Calculated properties

Compound  Space group  System  Functional  Result
L12 LiAl3  -  -  r²SCAN  compression modulus 70 GPa
TiCu2Al  Fm-3m  -1.5% uniaxial strain along [110]  PBEsol  lowest Γ-point phonon frequency excluding acoustic modes (imaginary reported as negative) 141.2 cm-1
AcMgGeI  R-3m  -  r2SCAN+rVV10  energy above the ground-state hull 0.0 meV atom⁻¹; crystal binding energy relative to isolated atoms 3.88 eV/atom; density ρ 5.58 g/cc; formation energy with SOC -1.079 eV/atom
Cs5PtO2Se  P4/mmm  -  r2SCAN+rVV10  mean Bader basin volume V_Bader of Cs 37.7 Å^3; mean Bader basin volume V_Bader of Pt 37.3 Å^3; mean Bader basin volume V_Bader of O 14.7 Å^3; mean Bader basin volume V_Bader of Se 53.0 Å^3